Calculated properties

ZnY2S4 [Pnma, #62], holes | r2SCAN with spin–orbit coupling | thermoelectric power at 600 K and a carrier density of 1e+18 cm⁻³: 627 μV K⁻¹ | thermoelectric power at 600 K and a carrier density of 1e+19 cm⁻³: 430 μV K⁻¹ | thermoelectric power at 600 K and a carrier density of 1e+20 cm⁻³: 242 μV K⁻¹ | thermoelectric power at 600 K and a carrier density of 1e+21 cm⁻³: 87 μV K⁻¹
Bi2AsS2 [C2/m, #12], holes | r2SCAN with spin–orbit coupling (remark: The undoped crystal's own electrons and holes change the coefficient by 10 μV/K or more up to 10¹⁹ per cm³ at 300 K, up to 10¹⁹ at 600 K and up to 10²⁰ at 900 K, and the second set's often at heavier doping and lower temperature too. Those values, of which some even have their sign reversed, hang on the gap, and on giving electrons and holes the same relaxation time. r2SCAN usually makes a gap too narrow. HSE06 gives these bands a gap of 0.12 eV) | thermoelectric power at 600 K and a carrier density of 1e+18 cm⁻³: -28 μV K⁻¹ | thermoelectric power at 600 K and a carrier density of 1e+19 cm⁻³: 23 μV K⁻¹ | thermoelectric power at 600 K and a carrier density of 1e+20 cm⁻³: 92 μV K⁻¹
2H-NiBaO3, holes | r2SCAN+U with spin–orbit coupling | thermoelectric power at 600 K and a carrier density of 1e+18 cm⁻³: 839 μV K⁻¹ | thermoelectric power at 600 K and a carrier density of 1e+19 cm⁻³: 641 μV K⁻¹ | thermoelectric power at 600 K and a carrier density of 1e+20 cm⁻³: 443 μV K⁻¹ | thermoelectric power at 600 K and a carrier density of 1e+21 cm⁻³: 252 μV K⁻¹
AgGeF5 [C2/c, #15], conduction electrons | r2SCAN with spin–orbit coupling | thermoelectric power at 600 K and a carrier density of 1e+18 cm⁻³: -507 μV K⁻¹ | thermoelectric power at 600 K and a carrier density of 1e+19 cm⁻³: -311 μV K⁻¹ | thermoelectric power at 600 K and a carrier density of 1e+20 cm⁻³: -134 μV K⁻¹